Computed values

Within r2SCAN+U, VY2O5 [C2/c] is found to have a me* of 22.00 m_e.
hexagonal BiNa3 [P63/mmc] was studied in r2SCAN with spin–orbit coupling (remark: The undoped crystal's own electrons and holes change the coefficient by 10 μV/K or more up to 10¹⁹ per cm³ at 300 K, up to 10²⁰ at 600 K and up to 10²⁰ at 900 K, and the second set's often at heavier doping and lower temperature too. Those values, of which some even have their sign reversed, hang on the gap, and on giving electrons and holes the same relaxation time. r2SCAN can close a real gap), where its intrinsic a-axis conductivity per unit relaxation time (σa/τ) at T = 300 K equals 0.76 ×10¹⁸ per Ω m s, its intrinsic a-axis conductivity per unit relaxation time (σa/τ) at T = 600 K equals 1.9 ×10¹⁸ per Ω m s, its intrinsic a-axis conductivity per unit relaxation time (σa/τ) at T = 900 K equals 3.3 ×10¹⁸ per Ω m s, its σcc/τ at zero doping and T = 300 K equals 0.38 ×10¹⁸ per Ω m s, its σcc/τ at zero doping and T = 600 K equals 1.2 ×10¹⁸ per Ω m s and its σcc/τ at zero doping and T = 900 K equals 2.5 ×10¹⁸ per Ω m s.
Within r²SCAN, Pt2YCaP2 [P-3m1] is found to have a volume-normalized absorption cross section of a small nanosphere in water (400–700 nm) of 25 μm²/μm³ and a volume-normalized absorption cross section of a small nanosphere in water (700–1350 nm) of 6.5 μm²/μm³.
Within r²SCAN, Ni15Fe4Ti [P4/mmm] is found to have an average volume per atom of 11.0 Å³ per atom.
Within r²SCAN, HfSnO4 [Cc] (remark: doubtful) is found to have a hole effective mass mh* harmonically averaged over directions of 4.514 m_e.
Within r²SCAN, ReZrSi [P-62m] is found to have a wavelength of the dip in R(λ) of 430 nm and a reflectance at the dip of 50 %.
Within MS-PBEl, Ta3Nb2CrC6 [P3m1] (-1.5% uniaxial strain along [1-100]) is found to have a DOS near EF (about ±0.4 eV) of 0.309 states/eV per atom, a spin polarization near the Fermi level of -0.01 % and a maximum local spin moment of 2.215 Bohr magnetons.
weberite GaCuNa2F7 was studied in r²SCAN, where its VB1–VB2 splitting in the spin channel of the VBM equals 0.09 eV.
Within r²SCAN, Ir2RuCo2 [P-3m1] is found to have an average net Bader charge per Co atom of 0.19 e, an average net Bader charge per Ru atom of 0.23 e and an average net Bader charge per Ir atom of -0.31 e.
Within r2SCAN with HSE06 band edges, lanthanum replacing strontium (LaSr) in Ta2Sr4O9 [P63/m] (at (0, 0, 0) on the 2b Wyckoff position) (remark: further charges may be stable) is found to have a number of unpaired electrons (q = +1) of 0.00 and a number of unpaired electrons (q = 0) of 1.
A (10-10)-oriented film of AlSr (t ≈ 12 Å, outermost Al atoms replaced with Zn) was studied in r²SCAN, where its vacuum work function equals 2.65 eV.
Within r2SCAN with hybrid band edges, amorphous B0.9Mg0.1O1.45 on GaN (remark: a learned potential made the glass) is found to have a valence band offset (VBO, barrier for holes) of 1.983 eV.